Simulation summary

Au₂Li₂Rb (space group #139) by DFT-r2SCAN -> unit cell volume (10 atoms) 238.5 Å³, volume per atom 23.85 Å³